NiPSe (space group P21/c) by DFT (r2SCAN) => Se-site V_zz 15.5 ×10²¹ V/m², η_Q(Se) 0.39
La14ScIn (space group P4/mmm) by DFT (r2SCAN) => Sc-site V_zz -0.64 ×10²¹ V/m², η_Q(Sc) 0.00, Sc quadrupolar coupling constant C_Q (absolute value) 3.42 MHz, maximum scandium nuclear quadrupole resonance (NQR) frequency 0.733 MHz, In-site V_zz 1.53 ×10²¹ V/m², η_Q(In) 0.00
ThRu3B2 (space group P6/mmm) by DFT (r2SCAN) => Th-site V_zz 91.8 ×10²¹ V/m², η_Q(Th) 0.00, Th quadrupolar coupling constant C_Q (absolute value) 6901 MHz, maximum thorium nuclear quadrupole resonance (NQR) frequency 2070 MHz, Ru-site V_zz -7.36 ×10²¹ V/m², η_Q(Ru) 0.22
NbNiSe3 (space group P21/m) by r2SCAN+rVV10 => Ni-site V_zz -2.81 ×10²¹ V/m², η_Q(Ni) 0.02, Ni quadrupolar coupling constant C_Q (absolute value) 11.0 MHz, maximum nickel nuclear quadrupole resonance (NQR) frequency 5.51 MHz, Nb-site V_zz 6.08 ×10²¹ V/m², η_Q(Nb) 0.38
CaHg3 (space group P63/mmc) by DFT (r2SCAN) => Ca-site V_zz 0.01 ×10²¹ V/m²
La2PdGa7 (space group P-4m2) by DFT (r2SCAN) => La-site V_zz -4.10 ×10²¹ V/m², η_Q(La) 0.33, La quadrupolar coupling constant C_Q (absolute value) 20.4 MHz, maximum lanthanum nuclear quadrupole resonance (NQR) frequency 4.33 MHz, Pd-site V_zz -3.82 ×10²¹ V/m², η_Q(Pd) 0.00
RbCoBr2F (space group P21/m) by r2SCAN+U+rVV10 => Rb-site V_zz 3.86 ×10²¹ V/m², η_Q(Rb) 0.77, Rb quadrupolar coupling constant C_Q (absolute value) 12.5 MHz, maximum rubidium nuclear quadrupole resonance (NQR) frequency 6.81 MHz, Co-site V_zz -8.53 ×10²¹ V/m², η_Q(Co) 0.69
Gd3BiO4Cl4 (space group Amm2) by DFT (r2SCAN) => Bi-site V_zz -21.2 ×10²¹ V/m², η_Q(Bi) 0.30, Bi quadrupolar coupling constant C_Q (absolute value) 216 MHz, maximum bismuth nuclear quadrupole resonance (NQR) frequency 35.7 MHz
Mg6AuGa2 (space group P-62m) by DFT (r2SCAN) => Ga-site V_zz 8.72 ×10²¹ V/m², η_Q(Ga) 0.00, Ga quadrupolar coupling constant C_Q (absolute value) 36.0 MHz, maximum gallium nuclear quadrupole resonance (NQR) frequency 18.0 MHz
CoMn4O8 (space group C2/m) by r2SCAN+U => Co-site V_zz -2.61 ×10²¹ V/m², η_Q(Co) 0.32, Co quadrupolar coupling constant C_Q (absolute value) 26.5 MHz, maximum cobalt nuclear quadrupole resonance (NQR) frequency 5.62 MHz
Y3Al3Si2 (space group Cmcm) by DFT (r2SCAN) => Si-site V_zz 1.70 ×10²¹ V/m², η_Q(Si) 0.06
Ba4YPu3O12 (space group P-1) by r2SCAN+U => Y-site V_zz 4.44 ×10²¹ V/m², η_Q(Y) 0.10